Within HSE06+D3, Bi$_{3}$GaS$_{6}$ (R3m) is found to have a unit cell volume (hexagonal axes, Z = 3) of 687.3 Å³ and a volume per atom of 22.91 Å³.
Ta$_{4}$VCN$_{4}$ (Cm) was studied in PBE, where its unit cell volume equals 212.7 Å³ and its number of formula units Z equals 2.
Within r2SCAN, high-temperature clinoenstatite (MgSiO3) (C2/c) is found to have a volume of the unit cell of 430.4 Å³, a number of formula units Z of 8 and a volume per atom of 10.76 Å³.
Within PBEsol, CaAuSb (Amm2) is found to have a unit cell volume (Z = 2) of 152.1 Å³ and a volume per atom of 25.35 Å³.
Ti$_{3}$FeIrGa$_{3}$ (P$\bar{6}$) was studied in HSE06, where its volume of the conventional unit cell equals 119.2 Å³ and its number of formula units Z equals 1.
Within r2SCAN, ScNi$_{2}$Ge (P6$_{3}$/mmc) is found to have a cell volume V (8 atoms) of 112.9 Å³ and a volume per atom of 14.11 Å³.
Within r2SCAN, Ba$_{2}$VO$_{4}$ (I4/mmm) is found to have a unit cell volume (14 atoms) of 212.2 Å³.
Zr$_{4}$Fe$_{7}$Si$_{6}$ (Im$\bar{3}$m) was studied in r2SCAN, where its cell volume (34 atoms) equals 482.5 Å³ and its volume per atom equals 14.19 Å³.
RbO$_{3}$Br (R3m) was studied in PBEsol, where its unit cell volume (hexagonal axes) equals 264.6 Å³ and its number of atoms in the cell equals 15.
Mn$_{3}$Pd$_{3}$Pt$_{2}$Ni$_{2}$ (P4mm) was studied in r2SCAN, where its unit cell volume (Z = 1) equals 140.4 Å³ and its volume per atom equals 14.04 Å³.
Within LDA, Ag5PS4Cl2 (Amm2) is found to have a unit cell volume (24 atoms) of 470.8 Å³.
Within r2SCAN, Ti2Zn5Al (I4/mmm) is found to have a unit-cell volume (16 atoms) of 234.6 Å³.